Computed values

Compound & Space group & System & Theory & Remark & Result & experiment \\
\hline
RuRb2F8 & C2/m, monoclinic & - & DFT-r2SCAN & - & hole density of states mass 23 m_e & - \\
In2Cu3Pd4 (0 1 0) surface & C2/m, monoclinic & film thickness 4.0 Å & DFT-PBEsol & - & work function 4.8 eV & - \\
amorphous 77SnO2·23SiO2 & - & - & r2SCAN with HSE06's shift & a learned potential made the glass & theoretical Tauc gap 2.694 eV; refractive index at 633 nm 1.933 & - \\
Co5Mn & P4/mmm, tetragonal & - & DFT-r2SCAN & - & colour CIELAB (L*) 78; colour CIELAB (a*) 1; colour CIELAB (b*) -1; colour CIELAB (C*) 2 & - \\
Ti2Te2S & P21/m, monoclinic & - & DFT-r2SCAN & - & states at Fermi level with spin-orbit coupling 0.42 per eV per atom & - \\
Rh3YC & Pm-3m, cubic & - & DFT-r2SCAN & - & permittivity at 633 nm (ε1) 16; permittivity at 633 nm (ε2) 23 & - \\
Al20V2U & Fd-3m, cubic & - & DFT-r2SCAN & - & mean Bader charge (U) 0.91 e; mean Bader charge (V) -0.46 e; mean Bader charge (Al) 0.00 e & - \\
Bi4Ti3O12 & Aea2 & - & DFT-r2SCAN & - & formation energy -2.3 eV/atom & - \\
AuRb3H4 & Pmmn, orthorhombic & - & DFT-r2SCAN & - & elastic constant (C44) 12.7 GPa; elastic constant (C55) 2.4 GPa; elastic constant (C66) 13.9 GPa & - \\
In2Bi2Te5 & P-3m1, trigonal & - & rev-vdW-DF2 & - & depth of a free layer's highest filled level below the vacuum's 5.073 eV; net moment of a free layer 0 μB per nm²; theoretical excess of a free layer's band gap over the crystal's 0.00 eV; step in the vacuum level across a free layer 0.00 eV & - \\
InCaN & P4/nmm, tetragonal & - & DFT-HSE06 & - & theoretical band gap 0.0 eV & - \\
AlGa2Hf & I4/mmm, tetragonal & - & DFT-r2SCAN & - & electrons per atom (filled shells, Hf 5d) 3.5; band centre from the Fermi level (filled shells, Hf 5d) -2.33 eV; electrons per atom (filled shells, Ga 4s) 1.0; band centre from the Fermi level (filled shells, Ga 4s) -6.67 eV; electrons per atom (filled shells, Ga 4p) 2.2; band centre from the Fermi level (filled shells, Ga 4p) -3.64 eV & - \\
AgVSb & P4/nmm, tetragonal & - & DFT-r2SCAN & - & states at the Fermi level 0.45 per eV per atom & - \\
CuSe & Cmcm & - & r2SCAN+rVV10 & - & absorption of a small sphere in water (400 to 700 nm) 20 μm²/μm³; absorption of a small sphere in water (700 to 1350 nm) 17 μm²/μm³ & - \\
Li10N3Br & P-6m2, hexagonal & under biaxial strain of -1% in the (0001) plane & MACE-MPA-0+D3(BJ) (machine-learned potential) & - & volume 12 Å³/atom & - \\
zinc-blende SiGe & - & antimony–hydrogen complex (Sb(Si)–H(i)), ordered arrangement of the alloy atoms & DFT-r2SCAN & Sb_Si–H_i(0) can rearrange into a lower defect; Sb_Si–H_i can rearrange into a lower defect & transition level above valence band (+2/0) -0.10 eV & - \\
TiHfSr2O6 & Fm-3m, cubic & - & DFT-r2SCAN & - & bulk modulus 182 GPa & - \\
ZrVSn & I4/mmm & - & DFT-r2SCAN & - & states at the Fermi level 0.36 per eV per atom & - \\
Fm-3m HfC(100)/Pmn21 AgCd2GaS4(010) stack & - & - & r2SCAN+rVV10 & this method failed a lab check: work of separation & work of separation 0.897 J/m² & - \\
scheelite-type MoCaO4 & - & - & r2SCAN+U & - & density 4.27 g/cm³; energy above competing phases -185 meV/atom & density 4.3 g/cm³ (powellite) \\
TiCoBi2O6 & P21/c, monoclinic & - & r2SCAN+U & - & energy above hull 35 meV/atom; density 8.47 g/cm³; formation energy with spin-orbit coupling -1.816 eV/atom & - \\
K6TaNb5O18 & Pm & - & DFT-r2SCAN & - & volume 13 Å³/atom & - \\
BiY4P2 & Cmcm, orthorhombic & - & r2SCAN+rVV10 & - & bulk modulus 74 GPa & - \\
TaAgPdCu & P4/nmm & - & DFT-r2SCAN & - & volume 15 Å³/atom & - \\